DFT results

We ran r²SCAN+U on the (100) face of VB₂O₄ in C2/c (terminated by B over O) and found that its magnetic moment within the atomic spheres of the uppermost V atoms is 2.11 μ_B.
When the (001) face of FeHfSi in Pnma (terminated by Hf over Si) is calculated with r²SCAN, the magnetic moment within the atomic spheres of the uppermost Fe atoms is 2.61 μ_B.
When the (101̄) face of MoMnSr₂O₆ in P2₁/c (terminated by O over O and O) is calculated with r²SCAN+U, the magnetic moment within the atomic spheres of the uppermost Mn atoms is 3.89 μ_B.
We ran r²SCAN on the (001) face of GaCo₄Y₄ in C2/m (terminated by a half-occupied layer of Ga over Co) and found that its magnetic moment within the atomic spheres of the uppermost Co atoms is 1.48 μ_B.